Calculated properties

We ran r2SCANh on rhombohedral CuBS2 (R-3m) and found that its cell volume V (hexagonal axes, Z = 3) is 148.6 Å³ and its volume per atom is 12.38 Å³.

When orthorhombic Ti4CuO2 (Cmcm) is calculated with DFT (r2SCAN), the conventional cell volume is 335.2 Å³, the number of atoms in the cell is 28 and the volume per atom is 11.97 Å³.

We ran optB88-vdW on tetragonal RhNi3Al4 (P4/mmm) and found that its cell volume V (8 atoms) is 101.4 Å³ and its volume per atom is 12.67 Å³.

We ran DFT (PBEsol) on tetragonal Hf5Ni3 (P4/mmm) and found that its volume of the unit cell (8 atoms) is 135.7 Å³.

We ran PBE+U on rhombohedral Cs2AgNi3F12 (R-3m) and found that its unit-cell volume (hexagonal axes, 54 atoms) is 871.0 Å³ and its volume per atom is 16.13 Å³.

When orthorhombic FeIrN4 (P2_12_12) is calculated with DFT (PBEsol), the unit-cell volume (Z = 2) is 98.35 Å³.

When monoclinic In3CuSn (Cm) is calculated with DFT (PBE), the volume of the conventional unit cell is 242.0 Å³ and the number of formula units Z is 2.

We ran hybrid DFT (HSE06) on rhombohedral PtGa2SnO6 (R3) and found that its volume of the unit cell (hexagonal axes, Z = 3) is 335.3 Å³.

We ran DFT (PBE) on trigonal LiZnAlF6 (P-31c) and found that its volume of the unit cell is 189.5 Å³ and its number of formula units Z is 2.

When WZ InP is calculated with DFT (LDA), the volume of the conventional unit cell is 100.4 Å³ and the number of formula units Z is 2.

When rhombohedral MgCoO2 (R-3m) is calculated with DFT (r2SCAN), the cell volume V (hexagonal axes) is 112.2 Å³ and the number of formula units Z is 3.

When rhombohedral ordered AlP0.5Sb0.5 (R3m) is calculated with DFT (LDA), the volume of the conventional unit cell (hexagonal axes) is 287.6 Å³ and the number of atoms in the cell is 12.

When Ba2TeS (P4/mmm) is calculated with PET-OMAD-S+D3(BJ) (machine-learned potential), the unit-cell volume is 143.1 Å³ and the number of formula units Z is 1.

We ran DFT (PBE) on tetragonal K2SnCl6 (P4/mnc) and found that its volume of the conventional unit cell is 542.7 Å³ and its number of atoms in the cell is 18.

We ran r2SCAN+rVV10 on hexagonal RbTiCl3 (P6_3/mmc) and found that its volume of the unit cell is 254.4 Å³, its number of formula units Z is 2 and its volume per atom is 25.44 Å³.

We ran DFT (PBE) on monoclinic Hg2As3I (C2/c) and found that its volume of the unit cell (24 atoms) is 684.3 Å³.

When monoclinic BaZn(PO4)F (P2_1/c) is calculated with DFT (r2SCAN), the cell volume (Z = 4) is 478.1 Å³.

We ran DFT (PBEsol) on hexagonal Pd2Ge (P6_3/mmc) and found that its unit-cell volume (Z = 2) is 87.80 Å³.

We ran AM05 on trigonal Hg2MgTe3 (P3m1) and found that its volume of the conventional unit cell (Z = 1) is 212.9 Å³.

When hexagonal MnNi3Ge2 (P6_3/mmc) is calculated with DFT (r2SCAN), the cell volume V (Z = 2) is 148.6 Å³.

We ran DFT (r2SCAN) on tetragonal Ti2MoCo (P4/mmm) and found that its volume of the unit cell (Z = 1) is 57.64 Å³.

When LaYCo4P4 (P4/mmm) is calculated with DFT (r2SCAN), the unit cell volume (Z = 1) is 148.3 Å³.

When trigonal WNb2 (P-3m1) is calculated with PET-OMat-S (machine-learned potential), the volume of the conventional unit cell is 52.36 Å³ and the number of atoms in the cell is 3.

We ran DFT (PBEsol) on tetragonal B3N2P (I-4m2) and found that its volume of the unit cell (12 atoms) is 91.17 Å³.

We ran DFT (r2SCAN) on V2WPd12 (I4/m) and found that its volume of the unit cell (30 atoms) is 438.6 Å³.

When trigonal ordered In0.125Ga0.875S (P3m1) is calculated with SevenNet-0+D3(BJ) (machine-learned potential), the cell volume V is 351.0 Å³ and the number of atoms in the cell is 16.

When In2SeS (Pmn21) is calculated with MACE-MPA-0 (machine-learned potential), the unit cell volume is 216.3 Å³ and the number of formula units Z is 2.

When monoclinic TiSnGe4O12 (C2) is calculated with DFT (r2SCAN), the cell volume is 475.9 Å³, the number of formula units Z is 2 and the volume per atom is 13.22 Å³.

When tetragonal RhGa3 (P4_2/mnm) is calculated with DFT (r2SCAN), the conventional cell volume (16 atoms) is 277.0 Å³.

We ran r2SCAN+rVV10 on β-Si3N4 and found that its unit cell volume is 145.2 Å³ and its number of atoms in the cell is 14.

We ran hybrid DFT (HSE06) on tetragonal NbPt4 (I4/m) and found that its conventional cell volume (Z = 2) is 154.5 Å³ and its volume per atom is 15.45 Å³.

When monoclinic CdSnCu2O4 (C2) is calculated with PBE+D3(BJ), the cell volume is 488.8 Å³ and the number of atoms in the cell is 32.